DFT results

According to r²SCAN+rVV10, AgTe2Se (space group R3m) has a 4d orbital population per Ag atom (occupied states) of 9.7, an occupied Ag 4d band center relative to the Fermi level of -4.75 eV, a 5s orbital population per Te atom (occupied states) of 1.9, an occupied Te 5s band center relative to the Fermi level of -11.85 eV, a 5p orbital population per Te atom (occupied states) of 4.0 and an occupied Te 5p band center relative to the Fermi level of -3.80 eV.